Computed values

[DFT (PBEsol)] MoTi3Si2C6 (space group #5): conventional cell volume (Z = 2) = 287.5 Å³
[r2SCAN+D3(BJ)-ATM] BaSrLa4Zn2O10 (space group I422): conventional cell volume = 538.4 Å³, number of atoms in the cell = 36, volume per atom = 14.96 Å³
[SevenNet-0 (machine-learned potential)] HgCd4O5 (space group #87): conventional cell volume = 279.0 Å³, number of formula units Z = 2, volume per atom = 13.95 Å³
[DFT (r2SCAN)] ScYCS (space group #187): conventional cell volume (8 atoms) = 138.1 Å³
[DFT (PBE)] CdRh2Er (space group #225): conventional cell volume = 287.4 Å³, number of atoms in the cell = 16
[DFT (r2SCAN)] ScCu2F7 (space group #139): conventional cell volume (40 atoms) = 741.2 Å³, volume per atom = 18.53 Å³
[DFT (r2SCAN)] GaZnNi20V6 (space group #11): conventional cell volume (Z = 2) = 616.6 Å³
[PET-OMAD-S (machine-learned potential)] Sn2Pb3MgS6 (space group #156): conventional cell volume (Z = 1) = 283.1 Å³
[DFT (LDA)] Y2ZnSi2 (space group Immm): conventional cell volume = 191.0 Å³, number of formula units Z = 2, volume per atom = 19.10 Å³
[DFT (r2SCAN)] Sn2CuSb (space group #166): conventional cell volume (hexagonal axes) = 285.9 Å³, number of atoms in the cell = 12, volume per atom = 23.82 Å³
[SevenNet-l3i5 (machine-learned potential)] Ti3TaO8 (space group Immm): conventional cell volume = 266.5 Å³, number of formula units Z = 2
[r2SCAN+U] Co4BaRa3O12 (space group #44): conventional cell volume = 553.6 Å³, number of formula units Z = 2
[PET-MAD-S 1.6 (machine-learned potential)] InAg6SrBa (space group #156): conventional cell volume = 216.9 Å³, number of formula units Z = 1
[MACE-MPA-0 (machine-learned potential)] NiGaO3 (space group P63/mmc): conventional cell volume (10 atoms) = 105.2 Å³
[DFT (r2SCAN)] Pd6AuSn (space group P-6m2): conventional cell volume (8 atoms) = 126.3 Å³, volume per atom = 15.78 Å³
[DFT (PBEsol)] CsTlOs4O12 (space group I-4m2): conventional cell volume = 514.2 Å³, number of formula units Z = 2
[DFT (PBEsol)] InTh2 (space group #140): conventional cell volume (12 atoms) = 352.4 Å³
[hybrid DFT (HSE06)] KIrSe2 (space group R-3m): conventional cell volume (hexagonal axes) = 274.4 Å³, number of atoms in the cell = 12
[DFT (PBEsol)] K3H2F (space group P-3m1): conventional cell volume (6 atoms) = 123.8 Å³
[SevenNet-0+D3(BJ) (machine-learned potential)] C4S6 (space group #14): conventional cell volume = 353.0 Å³, number of atoms in the cell = 20
[PET-OMAD-S (machine-learned potential)] Nb3CN2 (space group #189): conventional cell volume (Z = 1) = 65.11 Å³
[DFT (r2SCAN)] SnSi5C4Ge2 (space group #156): conventional cell volume = 172.5 Å³, number of formula units Z = 1, volume per atom = 14.38 Å³
[DFT (r2SCAN)] CoNa2O3 (space group #9): conventional cell volume = 335.8 Å³, number of formula units Z = 4, volume per atom = 13.99 Å³
[AM05] TaNbN2 (space group Pc): conventional cell volume (8 atoms) = 85.20 Å³
[DFT (r2SCAN)] TaHoCa2O6 (space group #14): conventional cell volume (20 atoms) = 259.6 Å³, volume per atom = 12.98 Å³
[hybrid DFT (HSE06)] ZnPb2O3 (space group #71): conventional cell volume (12 atoms) = 186.6 Å³
[DFT (PBE)] GaAlNSb (space group R3m): conventional cell volume (hexagonal axes, Z = 3) = 237.8 Å³
[DFT (r2SCAN)] Rb2NiF6 (space group Fm-3m): conventional cell volume = 594.7 Å³, number of atoms in the cell = 36, volume per atom = 16.52 Å³
[DFT (PBEsol)] Ga2GeSe (space group I-42d): conventional cell volume = 377.7 Å³, number of atoms in the cell = 16
[SCAN] Ta (space group Im-3m): conventional cell volume = 35.03 Å³, number of atoms in the cell = 2, volume per atom = 17.52 Å³
[DFT (r2SCAN)] MnFe4Ge3 (space group Pm): conventional cell volume (16 atoms) = 209.0 Å³, volume per atom = 13.06 Å³
[rVV10] ordered W0.4Mo0.6S0.6Se1.4 (space group #8): conventional cell volume (30 atoms) = 615.6 Å³, volume per atom = 20.52 Å³